DFT results

ScZr2Mn [I4/mmm]
functional: r2SCAN
stiffness coefficient c11: 85.4 GPa
stiffness coefficient c12: 73.2 GPa
stiffness coefficient c13: 59.6 GPa
stiffness coefficient c33: 107 GPa
stiffness coefficient c44: 52.8 GPa
stiffness coefficient c66: 44.1 GPa

Sc2MgSi2 [P4/mbm]
functional: r2SCAN
unscreened Drude plasma energy: 2.80 eV
lowest of the three principal unscreened plasma energies: 2.50 eV
lowest bulk plasmon energy: 15.45 eV
solar-weighted absorptance of an optically thick sample: 50 %
luminous transmittance of a 10 nm thick film: 23 %
energy width ΔE of the hyperbolic window: 0.00 eV

Fe4Pt4Ni [I4/mmm]
functional: HSE06
computed band gap Eg: 0.00 eV

Cd8S3O2SeTe2 [Pmm2]
functional: r2SCAN
heat of formation: -0.72 eV atom⁻¹

Cs4TlI4Cl [I4], +0.8% uniaxial strain along [100]
functional: HSE06
remark: without LO-TO splitting
highest Γ-point phonon frequency: 101 cm⁻¹

SnGe [P-3m1], 2 GPa
functional: MACE-MPA-0 (machine-learned potential)
average volume per atom: 28.5 Å^3/atom

Ba2Cu2P2Te2O13 [C2/c]
functional: r2SCAN+U
mean atoms-in-molecules (AIM) charge on Ba: 1.69 e
mean atoms-in-molecules (AIM) charge on Cu: 1.27 e
mean atoms-in-molecules (AIM) charge on P: 3.85 e
mean atoms-in-molecules (AIM) charge on Te: 2.34 e
mean atoms-in-molecules (AIM) charge on O: -1.41 e

Ta4AuZnC2 [P-6m2]
functional: r2SCAN
ρλ product along the least favorable axis: 17.2 ×10⁻¹⁶ Ω m²